Crystal  Space group  Method  Remark  Result
RbCoP<sub>3</sub>O<sub>9</sub>  P-6c2  r2SCAN  -  magnetic moment per formula unit 0.00 μB
CdAlSiN<sub>3</sub>  Cc  HSEsol  -  magnetic moment 0.00 μB/formula unit
Li4MoO5  Cc  r2SCAN  -  net magnetic moment 0.00 μB/formula unit
gold manganese sulfide (AuMnS<sub>2</sub>)  R-3m  r2SCAN  -  net magnetic moment 0.00 μB per formula unit
intermetallic Fe<sub>2</sub>CoNi  P4/mmm  PBEsol  -  total magnetic moment 7.88 μB per formula unit
HfTiCrIr  I4/mmm  AM05  -  magnetic moment 0.19 μB per formula unit
Ra3Os2O9  R-3m  r2SCAN  -  net moment 0.00 μB/formula unit
Mg4NiO5  C2/m  vdW-DF-cx  -  magnetic moment 2.0 μB per formula unit
samarium iridium boride (SmIr<sub>3</sub>B<sub>2</sub>)  P6/mmm  r2SCAN  4f moments left out  net moment 0.00 μB/formula unit
iron vanadium sulfide (FeV<sub>2</sub>S<sub>4</sub>)  C2/m  r2SCAN  -  magnetic moment 0.00 μB per formula unit
Sr<sub>3</sub>InSbO<sub>7</sub>  I4mm  HSE06  -  net moment 0.00 μB/formula unit
BiSiSe<sub>3</sub>  P-31m  HSE06+D3  -  total spin moment per formula unit 0.00 μB